[r2SCAN] ScCoH3 (Cmcm): nearest-neighbour bond length d(Co–H) = 1.55 Å, nearest-neighbour bond length d(Sc–H) = 2.12 Å
[r²SCAN+rVV10] Tl2ScInI6 (R3): nearest-neighbour bond length d(Sc–I) = 2.88 Å, nearest-neighbour bond length d(In–I) = 3.31 Å, nearest-neighbour bond length d(Tl–I) = 3.47 Å